Calculated properties

With r2SCAN, we obtain for CsAgPbF₆ in P312, #149 a distance between the nearest lead and fluorine atoms of 2.08 Å, a distance between the nearest silver and fluorine atoms of 2.46 Å and a distance between the nearest cesium and fluorine atoms of 3.01 Å.

With HSE06 with r2SCAN's spin-orbit shift, we obtain for a vertical PtTeS/WSTe heterostructure of monolayers (remark: unreliable, as it has next to no gap) a computed energy gap of WSTe of 1.649 eV and a computed energy gap of PtTeS of 1.230 eV.

Calculations on amorphous Al75Zr20Ti5 oxide with r2SCAN+rVV10 (remark: a learned potential made the glass) yield a harmonic lattice specific heat CV at 500 K of 0.829 J/(g K) and a harmonic lattice specific heat CV at 600 K of 0.869 J/(g K).

Calculations on Pd₅Zn₂Cu in I4/mmm, #139 with HSE12 yield a V/N of 14.3 A^3/atom.

Calculations on Se on Sb's site in ZrRhSb in F-43m with DD-RSH-CAM (remark: further charges may be stable) yield a (1+/0) thermodynamic transition level above the valence band edge of 1.33 eV and a (1+/0) thermodynamic transition level below the conduction band edge of 0.05 eV.

With r2SCAN, we obtain for Ca2MnAlSe5 in Cmc21 a V/N of 23.9 A^3/atom.

Calculations on Zn₂MnAl₃S₈ in R-3m, #166 (calculated at 600 K) with r2SCAN yield a Λ_median of heat-carrying phonons of 34 nm, a thermal-conductivity-weighted median phonon group velocity of 3.7 km s⁻¹ and a κ-weighted median phonon relaxation time of 8.6 ps.

Calculations on K₄Au₄SnPb in C2, #5 with PBEsol yield a V/N of 29.5 A^3/atom.

Calculations on Zn₂HfO₄ in C2/m, #12 (+0.5% (010) biaxial strain) with MACE-MPA-0+D3(BJ) (machine-learned potential) yield a lowest zone-centre optic mode frequency (negative when imaginary) of 86.46 cm-1.

With r2SCAN, we obtain for RuRhPt in I4mm, #107 a mean atoms-in-molecules (AIM) basin volume for Ru of 13.0 Å^3, a mean atoms-in-molecules (AIM) basin volume for Rh of 13.6 Å^3 and a mean atoms-in-molecules (AIM) basin volume for Pt of 15.8 Å^3.

With dielectric-dependent PBE0, we obtain for the GaN/a-Hf₀.₇Y₀.₃O₁.₈₅ interface (remark: a learned potential made the glass) a computed electronic band gap of the insulating layer of 6.19 eV.

With PBEsol, we obtain for Be₂Cd₂ZnTe₅ in R3m, #160 a lowest zone-centre optic mode frequency (negative when imaginary) of 25.56 cm-1.

Calculations on Y₂MgGa₃ in Fmmm, #69 with r2SCAN yield an imaginary part of the interband dielectric function at 0.5 eV of 52, an imaginary part of the interband dielectric function at 0.75 eV of 34, an imaginary part of the interband dielectric function at 1 eV of 26, an imaginary part of the interband dielectric function at 1.25 eV of 23, an imaginary part of the interband dielectric function at 1.5 eV of 17 and an imaginary part of the interband dielectric function at 2 eV of 22.

Calculations on Na₂LiBiCl₆ in R3, #146 with r2SCAN+rVV10 shifted to the HSE06 gap yield a n∞ of 1.85, a clamped-ion dielectric permittivity ε(∞) of 3.44, a n(589 nm) of 1.91, a Δn(λ → ∞) of 0.004, a birefringence at 589 nm of 0.003 and an Abbe no. of 23.

With r2SCAN+rVV10, we obtain for Fr₂NbSCl₅ in I4mm, #107 a distance between the nearest niobium and sulfur atoms of 2.19 Å, a distance between the nearest niobium and chlorine atoms of 2.42 Å and a distance between the nearest francium and sulfur atoms of 3.65 Å.

With PBE0, we obtain for NaV2O5 in Pmmn a local spin moment on V of 0.39 μB.